Calculated properties

Task: estimate the r2SCAN+rVV10 with HSE06 band edges result for S<sub>Cl</sub> in tetragonal BiOCl (in the growth regime where the defect forms most readily) (remark: further charges may be stable).
Answer: defect formation energy at the valence band maximum (q = 0) 1.46 eV and defect formation energy at the valence band maximum (q = -1) 2.76 eV